First-principles data

Compound, Space group, Theory, Result
SrZn2SnSi, I4mm, DFT (r2SCAN), states at Fermi level with spin-orbit coupling 0.18 per eV per atom
Hf6MnCo5, Cmmm, DFT (r2SCAN), states at Fermi level with spin-orbit coupling 0.48 per eV per atom; cohesive energy with spin-orbit coupling 5.56 eV/atom
Ca5Au5Zn2, C2/m, DFT (r2SCAN), states at Fermi level with spin-orbit coupling 0.47 per eV per atom
V4WMn, P2/m, DFT (r2SCAN), states at Fermi level with spin-orbit coupling 0.84 per eV per atom; cohesive energy with spin-orbit coupling 4.95 eV/atom
Ca2Ir2Sn, C2/c, DFT (r2SCAN), states at Fermi level with spin-orbit coupling 0.17 per eV per atom
TaNb2Sb, P42/mmc, DFT (r2SCAN), states at Fermi level with spin-orbit coupling 0.31 per eV per atom
HfRhSn, P-62m, DFT (r2SCAN), states at Fermi level with spin-orbit coupling 0.25 per eV per atom
Sc3CoAl3Sn2, P-62m, DFT (r2SCAN), states at Fermi level with spin-orbit coupling 0.33 per eV per atom
TiWMn2, P4/mmm, DFT (r2SCAN), states at Fermi level with spin-orbit coupling 0.22 per eV per atom; cohesive energy with spin-orbit coupling 4.73 eV/atom
AuIn, Cmcm, DFT (r2SCAN), states at Fermi level with spin-orbit coupling 0.28 per eV per atom
Sc5Mg2Ir2Pd, P4/mbm, DFT (r2SCAN), states at Fermi level with spin-orbit coupling 0.85 per eV per atom
Ca3Pt2In2, Pbcm, DFT (r2SCAN), states at Fermi level with spin-orbit coupling 0.34 per eV per atom
Sr3Au2Sb2, C2/m, r2SCAN+rVV10, states at Fermi level with spin-orbit coupling 0.42 per eV per atom
ordered V2Sn0.5Si0.5C, P-6m2, DFT (r2SCAN), states at Fermi level with spin-orbit coupling 0.63 per eV per atom
Sr5Au2Si2, Cmce, DFT (r2SCAN), states at Fermi level with spin-orbit coupling 0.66 per eV per atom
LaNi5Sn2, Immm, DFT (r2SCAN), states at Fermi level with spin-orbit coupling 0.86 per eV per atom
RbPbMn2I8, P-3, r2SCAN+U+rVV10, states at Fermi level with spin-orbit coupling 0.44 per eV per atom
Sc6HfIn5, Immm, DFT (r2SCAN), states at Fermi level with spin-orbit coupling 0.70 per eV per atom
TaCoAu, Cmcm, DFT (r2SCAN), states at Fermi level with spin-orbit coupling 0.38 per eV per atom
Hf4Co5Zn, P4/mmm, DFT (r2SCAN), states at Fermi level with spin-orbit coupling 0.46 per eV per atom; cohesive energy with spin-orbit coupling 5.21 eV/atom
Ba4Bi3, I-43d, r2SCAN+rVV10, states at Fermi level with spin-orbit coupling 0.56 per eV per atom
PtVTe4, C2/m, r2SCAN+rVV10, states at Fermi level with spin-orbit coupling 0.40 per eV per atom
La3ZrSb5, P63/mcm, r2SCAN+rVV10, states at Fermi level with spin-orbit coupling 0.33 per eV per atom
PdCuSn, I4mm, DFT (r2SCAN), states at Fermi level with spin-orbit coupling 0.29 per eV per atom
Zr3TaC4, Pm-3m, DFT (r2SCAN), states at Fermi level with spin-orbit coupling 0.20 per eV per atom; cohesive energy with spin-orbit coupling 7.77 eV/atom
Ba2Au3Al4Ge, P-4m2, DFT (r2SCAN), states at Fermi level with spin-orbit coupling 0.52 per eV per atom
W3Al, Pm-3n, DFT (r2SCAN), states at Fermi level with spin-orbit coupling 0.39 per eV per atom; cohesive energy with spin-orbit coupling 6.66 eV/atom
Sb3AsTe3, R-3m, r2SCAN+rVV10, states at Fermi level with spin-orbit coupling 0.03 per eV per atom
Sc6BiAs2P3, C2/m, DFT (r2SCAN), states at Fermi level with spin-orbit coupling 0.15 per eV per atom
Ba3Ca2Bi3, P63/mcm, r2SCAN+rVV10, states at Fermi level with spin-orbit coupling 0.011 per eV per atom
Y2ZnTe, R-3m, r2SCAN+rVV10, states at Fermi level with spin-orbit coupling 0.63 per eV per atom
Sr2Pd4PtGe3, P-4m2, DFT (r2SCAN), states at Fermi level with spin-orbit coupling 0.58 per eV per atom